DFT results

compound; symmetry; case; functional; remark; result
TiIrCu4; F-43m; +1.2% biaxial strain in the (001) plane; PET-OMat-S (machine-learned potential); -; volume 13.0 Å3/atom
ordered Bi2Te2.5Se0.5; C2/m; -; r²SCAN+rVV10; -; "normalized first moment of the occupied Te 5p projected density of states about EF -2.00 eV; selenium 4p occupation number per atom 4.6; normalized first moment of the occupied Se 4p projected density of states about EF -2.99 eV"
CoVTe4; Pmn21; -; r²SCAN+rVV10; -; "shortest Co–Te distance 2.54 Å; shortest V–Te distance 2.57 Å"
HgSbF6; P42/mcm; -; DFT-r2SCAN; -; magnitude of the Hg spin magnetic moment with spin-orbit coupling 0.28 μ_B
Ag2CuAl; P4mm; -; DFT-PBEsol; -; "elastic stiffness coefficient c13 118.6 GPa; elastic stiffness coefficient c33 135.9 GPa; elastic stiffness coefficient c44 75.22 GPa; intraband plasma frequency ωp (isotropic average) 7.751 eV; ωp (basal plane) 7.928 eV; free-carrier plasma energy in the c direction 7.384 eV"
rhombohedral perovskite cesium germanium trichloride; -; -; GLLB-SC; -; calculated offset of the lowest direct bandgap above the fundamental bandgap with the GLLB-SC functional 0.00 eV
SrAg2(CO3)2; P-3; -; r²SCAN and r²SCAN+rVV10; -; "electronic dielectric constant 3.04; phonon contribution to the static permittivity 3.86; refractive index 1.74; birefringence 0.146; sub-bandgap reflectance 0.074; electronic contribution to the polarizability 14.8 Å³ per formula unit"
FeCo5; Cmmm; -; DFT-PBEsol; -; "polycrystalline longitudinal elastic wave velocity vl 6.381 km s⁻¹; S-wave velocity of the polycrystalline material 3.363 km s⁻¹; θD^el 510.2 K"
monoclinic gallium(III) oxide; -; complex of a Zn dopant on a Ga site and a C dopant on an O site (Zn_Ga–C_O); DFT-r2SCAN; -; "trap level Et − Ev (3+/0) 1.94 eV; acceptor ionization energy (0/-) 2.23 eV; trap level Et − Ev (-/2-) 3.04 eV"
MoTe2 monolayer/NiAl(110); -; -; r²SCAN+rVV10; -; "work of separation without relaxation 0.714 J m⁻²; equilibrium interlayer distance deq 2.676 Å; contact work function 4.886 eV; vacuum level with the sheet relative to that without it -0.663 eV"
Cs2SnP2Se6; P21/c; -; HSE06+D3; -; ΔHf -0.70 eV atom⁻¹
LiTlHfCl6; P-31c; -; r²SCAN+rVV10 shifted to the HSE06 gap; -; "n(E ⊥ c) at 589 nm 1.88; refractive index nc at 589 nm 1.91"
As2Se3 (arsenic selenide); C2/m; Sn dopant on an As site (Sn_As), site 4i at 0.3 0 0.86; DFT-HSE06; further charges may be stable; "trap level Et − Ev (+/-) 0.84 eV; trap depth Ec − Et (+/-) 0.17 eV"
K2Pd2Sn; P-3m1; -; Ziman's formula (on r²SCAN's electron-phonon coupling, with PBEsol's spin-orbit correction); -; r2SCAN phonon-limited temperature coefficient of resistivity α at 300 K with any correction for spin-orbit coupling 0.341 % per K
double perovskite Pr2CoTiO6; -; -; r²SCAN+U; without LO-TO splitting; highest optical phonon frequency at Γ 697 1/cm
RbZn3F9; P6/mmm; -; DFT-HSE06; -; calculated band gap 0.00 eV